First-principles data

We ran MACE-MPA-0 (machine-learned potential) on cubic Mg₃Se₄Sn in Pm-3m, no. 221 and found that its unit-cell volume is 183.6 Å³, its number of formula units Z is 1 and its volume per atom is 22.94 Å³. When Mg(BF4)I in Cm is calculated with r²SCAN, the unit-cell volume (Z = 2) is 240.1 Å³. We ran r²SCAN on BiMnF6 in R-3 and found that its unit-cell volume (hexagonal axes, Z = 3) is 365.9 Å³. When tetragonal rubidium hexachlorotellurate(IV) in I4/m, no. 87 is calculated with PBEsol, the unit-cell volume is 536.7 Å³ and the number of atoms in the cell is 18. We ran PBE+D3 on tetragonal Br₃GeMg₂P in P4/mmm, no. 123 and found that its unit-cell volume (Z = 1) is 166.3 Å³. When trigonal B₃CP₃Si in P3m1, no. 156 is calculated with r²SCAN, the unit-cell volume is 91.60 Å³ and the number of atoms in the cell is 8. We ran MACE-MPA-0 (machine-learned potential) on hexagonal Li₈O₆Ti in P6₃cm, no. 185 and found that its unit-cell volume (30 atoms) is 298.0 Å³ and its volume per atom is 9.933 Å³. When tetragonal LaMgSi in I4₁md, no. 109 is calculated with LDA, the unit-cell volume (Z = 4) is 289.4 Å³. We ran PET-OMAD-S (machine-learned potential) on orthorhombic Ag₂Al₃Pd₂ in Imm2, no. 44 and found that its unit-cell volume (14 atoms) is 212.6 Å³. When trigonal F₆LiPbRb in P312, no. 149 is calculated with PET-MAD-S 1.6 (machine-learned potential), the unit-cell volume is 159.4 Å³ and the number of atoms in the cell is 9. When Mg2Ti3O8 in P-1 is calculated with PBE0, the unit-cell volume (Z = 1) is 135.8 Å³ and the volume per atom is 10.45 Å³. When tetragonal As₃GaIn₂ in I-4m2, no. 119 is calculated with PBE+D3, the unit-cell volume is 329.4 Å³ and the number of atoms in the cell is 12. When B2 RuZr is calculated with revPBE, the unit-cell volume (Z = 1) is 35.40 Å³ and the volume per atom is 17.70 Å³. When W2RuPt in P4/mmm is calculated with PET-OMAD-S (machine-learned potential), the unit-cell volume is 59.10 Å³ and the number of atoms in the cell is 4. We ran HSE06 on WC-type ruthenium monoboride and found that its unit-cell volume (Z = 1) is 19.72 Å³. We ran PET-OMat-S (machine-learned potential) on monoclinic IrO₈RuV₂ in P2/m, no. 10 (remark: doubtful: it relaxed to a cell whose proportions differ from the given one's by over 8%) and found that its unit-cell volume is 127.7 Å³ and its number of atoms in the cell is 12. When tetragonal CdGaZr₄ in I422, no. 97 is calculated with HSE06, the unit-cell volume (Z = 2) is 257.4 Å³. When tetragonal Nb₂Ru₃Ti in P4/mmm, no. 123 is calculated with MACE-MPA-0 (machine-learned potential), the unit-cell volume (6 atoms) is 93.12 Å³. We ran MACE-MPA-0 (machine-learned potential) on tetragonal Au₂Ni₅Sb in I4/mmm, no. 139 and found that its unit-cell volume is 220.4 Å³ and its number of formula units Z is 2. When monoclinic AgMn₁₆Rh₁₅Si₁₆ in Cm, no. 8 is calculated with PBEsol, the unit-cell volume (Z = 2) is 1271 Å³. When tetragonal IrMo₄Ni₂Rh in P4/mmm, no. 123 is calculated with PET-OMat-S (machine-learned potential), the unit-cell volume is 112.2 Å³ and the number of atoms in the cell is 8. When ReFe2Si in Fm-3m is calculated with SevenNet-0 (machine-learned potential), the unit-cell volume (16 atoms) is 184.6 Å³ and the volume per atom is 11.54 Å³. We ran r²SCAN on orthorhombic Al₂HgTe₄ in Pmn2₁, no. 31 and found that its unit-cell volume (Z = 2) is 459.1 Å³. We ran r²SCAN+rVV10 on tetragonal In₂PSb in P-4m2, no. 115 and found that its unit-cell volume is 119.3 Å³ and its number of formula units Z is 1.